Simulation summary

Task: estimate the r2SCAN result for the (01-18) surface of PtGaSi (space group R-3m).
Answer: surface energy 1.14 J/m2